Calculations on In3GaN4 (space group P-43m, no. 215) with PBEsol+D3(BJ) yield a unit cell volume of 113.6 Å³ and a number of formula units Z of 1.
Calculations on half-Heusler FeTaSb (space group F-43m, no. 216) with GGA-PBEsol yield a volume of the conventional unit cell of 204.1 Å³, a number of atoms in the cell of 12 and a volume per atom of 17.01 Å³.
With HSE12s, we obtain for Ru2VTa (space group P4/mmm, no. 123) a unit cell volume of 57.81 Å³, a number of atoms in the cell of 4 and a volume per atom of 14.45 Å³.
Calculations on CrTi5 (space group Cmmm, no. 65) with HSE12s yield a volume of the unit cell of 193.9 Å³ and a number of formula units Z of 2.
With rigid-ion Morse (force field), we obtain for alpha-quartz silica (space group P3221, no. 154) a unit-cell volume of 114.1 Å³ and a number of atoms in the cell of 9.
With r2SCAN+rVV10, we obtain for calcium bromide (space group P-31m, no. 162) a volume of the unit cell of 286.7 Å³ and a number of atoms in the cell of 9.
With MS2, we obtain for Ba2V4Te3O18 (space group C2/c) a conventional cell volume (108 atoms) of 1647 Å³.
Calculations on RhNb (space group P2/m, no. 10) with HSE yield a conventional cell volume (6 atoms) of 92.81 Å³ and a volume per atom of 15.47 Å³.
With LDA, we obtain for WTi (space group Cmmm, no. 65) a unit cell volume of 60.83 Å³ and a number of formula units Z of 2.
With GGA-PBEsol, we obtain for MoZr2C (space group P-6m2, no. 187) a cell volume of 130.6 Å³, a number of formula units Z of 2 and a volume per atom of 16.32 Å³.
With HSE, we obtain for ScPO3 (space group R3m, no. 160) a unit cell volume (hexagonal axes, Z = 3) of 214.2 Å³.
With r²SCAN, we obtain for AlNbIr2 (space group P4/mmm, no. 123) a volume of the unit cell of 58.56 Å³ and a number of formula units Z of 1.
With GGA-PBEsol, we obtain for C14 Laves phase Fe2Nb (remark: doubtful) a cell volume V (12 atoms) of 149.1 Å³.
With r²SCAN, we obtain for BiHgCa2As (space group Cmc21, no. 36) a unit cell volume of 565.6 Å³, a number of formula units Z of 4 and a volume per atom of 28.28 Å³.
Calculations on CdRh2Ge (space group P4/mmm, no. 123) with r²SCAN yield a cell volume (Z = 1) of 60.32 Å³.
With r²SCAN, we obtain for NbTaC (space group P31m, no. 157) a unit cell volume of 125.2 Å³, a number of atoms in the cell of 9 and a volume per atom of 13.92 Å³.
With PET-OMat-S (machine-learned potential), we obtain for Ti2MoZrO8 (space group C222, no. 21) a volume of the conventional unit cell (Z = 2) of 309.1 Å³.
Calculations on FePdNi2B2 (space group Fmm2) with HSE (remark: not the ground state) yield a unit cell volume (Z = 4) of 234.6 Å³.
Calculations on Al2Si2O7 (space group P21/c, no. 14) with HSE yield a cell volume of 229.5 Å³ and a number of formula units Z of 2.
With revTPSS, we obtain for CdBiO2Cl (space group P21/m, no. 11) a volume of the conventional unit cell (10 atoms) of 190.3 Å³.
Calculations on Ti2Au (space group I4/mmm) with HISS yield a unit cell volume (6 atoms) of 100.6 Å³.
With r²SCAN, we obtain for B2 ZnY a cell volume of 45.21 Å³ and a number of formula units Z of 1.
Calculations on LiCu2Zn3 (space group P-3m1) with r²SCAN yield a unit cell volume (6 atoms) of 75.60 Å³ and a volume per atom of 12.60 Å³.
Calculations on CaB6 (space group Pm-3m) with MACE-MPA-0 (machine-learned potential) yield a unit cell volume of 70.40 Å³ and a number of formula units Z of 1.
Calculations on SnRb2Cl4I2 (space group I4/mmm, no. 139) with PBEsol+D3(BJ) yield a volume of the unit cell (Z = 2) of 556.7 Å³ and a volume per atom of 30.93 Å³.
Calculations on Y3Cu2Pd2Ga4 (space group Cm) with r²SCAN yield a volume of the unit cell (Z = 2) of 405.2 Å³ and a volume per atom of 18.42 Å³.
Calculations on Fe3Ge (space group Fm-3m) with r²SCAN yield a cell volume of 190.4 Å³ and a number of atoms in the cell of 16.
Calculations on LaLiSTe (space group R-3m) with r²SCAN yield a unit-cell volume (hexagonal axes, Z = 6) of 670.1 Å³.
With r²SCAN, we obtain for CsZrTe2 (space group P63/mmc) a volume of the unit cell (Z = 2) of 282.1 Å³.
With CHGNet 0.3.0 (machine-learned potential), we obtain for Co6TiGe3Si3 (space group P3m1, no. 156) a cell volume (13 atoms) of 161.2 Å³ and a volume per atom of 12.40 Å³.
Calculations on NiCoSi2 (space group Pmn21, no. 31) with MACE-MPA-0 (machine-learned potential) yield a unit cell volume (Z = 2) of 94.49 Å³.
Calculations on Ga3NiRh2Zr3 (space group P-62m, no. 189) with GGA-PBEsol yield a unit cell volume of 145.1 Å³ and a number of formula units Z of 1.